First-principles data

Ag2Ga with Pd substituted for 4 of the 18 Ag atoms
functional: r²SCAN
volume change on formation from the elements: -7.91 %
enthalpy of formation from the elements: -0.181 eV/atom
energy relative to competing phases: 0.026 eV/atom

AuAsO2 (C2)
functional: r²SCAN+rVV10
vibrational entropy at 50 K: 19.2 J/(mol K)
vibrational entropy at 100 K: 42.8 J/(mol K)
vibrational entropy at 200 K: 80.4 J/(mol K)
vibrational entropy at 298 K: 109.2 J/(mol K)
vibrational entropy at 600 K: 169.6 J/(mol K)
vibrational entropy at 1000 K: 218.4 J/(mol K)

AIS (AgInS2) (R-3m), element: Ag
functional: r²SCAN, harmonic, at constant volume
r2SCAN harmonic phonon heat capacity at 298 K: 94.8 J/(mol K)

Ca6Pd2Bi (Immm)
functional: r²SCAN
energy above hull (E_hull): 59 meV atom⁻¹
crystal binding energy relative to isolated atoms: 3.17 eV/atom
DOS at E_F: 0.58 per eV per atom
unrenormalised electronic heat capacity coefficient: 12.33 mJ/(mol K²)
ρ_calc: 4.12 g/cm³
energy of formation including the spin-orbit interaction: -0.606 eV/atom

LuFe2CoC (P4/mmm)
functional: PBEsol+DMFT
Sommerfeld coefficient γ: 43.370 mJ/(mol K²)

Eu4N2HBr (R-3m)
functional: r²SCAN
energy above hull (E_hull): 5 meV atom⁻¹
crystal binding energy relative to isolated atoms: 4.02 eV/atom
DOS at E_F: 0.71 per eV per atom
unrenormalised electronic heat capacity coefficient: 13.44 mJ/(mol K²)
ρ_calc: 7.51 g/cm³

ordered Ba0.5Sr0.5AgSeF (P4mm)
functional: r²SCAN
vibrational entropy at 50 K: 26.4 J/(mol K)
vibrational entropy at 100 K: 66.8 J/(mol K)
vibrational entropy at 200 K: 124.0 J/(mol K)
vibrational entropy at 298 K: 161.6 J/(mol K)
vibrational entropy at 600 K: 229.6 J/(mol K)
vibrational entropy at 1000 K: 280.0 J/(mol K)

Fe11Ge5 (P4/mmm)
functional: r²SCAN
energy above hull (E_hull): 113 meV atom⁻¹
crystal binding energy relative to isolated atoms: 4.38 eV/atom
DOS at E_F: 0.39 per eV per atom
unrenormalised electronic heat capacity coefficient: 14.7 mJ/(mol K²)
ρ_calc: 8.06 g/cm³

MoTcP2 (P-6m2)
functional: a learned potential, quasi-harmonic to first order, at constant pressure, without any electrons' part, on a structure that the potential relaxed and DFT didn't
molar heat capacity C_p at 300 K using a machine-learning force field: 85.2 J/(mol K)

Ni7Si (P-6m2)
functional: PBEsol+DMFT
Sommerfeld coefficient γ: 84.00 mJ/(mol K²)

CaYNi4 (F-43m)
functional: r²SCAN, harmonic, at constant volume
r2SCAN harmonic phonon heat capacity at 298 K: 141.0 J/(mol K)

CoGa2 (Fddd)
functional: r²SCAN
energy above hull (E_hull): 63 meV atom⁻¹
crystal binding energy relative to isolated atoms: 3.61 eV/atom
DOS at E_F: 0.49 per eV per atom
unrenormalised electronic heat capacity coefficient: 3.48 mJ/(mol K²)
ρ_calc: 7.83 g/cm³

Hf2V2C3 (I4/mmm)
functional: PBEsol+DMFT
Sommerfeld coefficient γ: 21.315 mJ/(mol K²)

ullmannite-type IrSbSe (P2_13)
functional: PBEsol
wavenumber of the lowest-lying optical phonon at the Brillouin zone centre (negative if imaginary): 99.18 cm⁻¹
average linear thermal expansion coefficient at 300 K: 6.407 ppm/K
macroscopic Grüneisen parameter at 300 K: 1.470
heat capacity C_p at 300 K: 70.95 J/(mol K)
third-law entropy at 298.15 K: 95.43 J/(mol K)

Pt4CoNi (P4/nmm), +3% shear strain between [110] and [001]
functional: PBEsol+DMFT
Sommerfeld coefficient γ: 69.78 mJ/(mol K²)

YCu12 (I4/mmm)
functional: r²SCAN
energy above hull (E_hull): 15 meV atom⁻¹
crystal binding energy relative to isolated atoms: 3.99 eV/atom
DOS at E_F: 0.36 per eV per atom
unrenormalised electronic heat capacity coefficient: 10.9 mJ/(mol K²)
ρ_calc: 8.43 g/cm³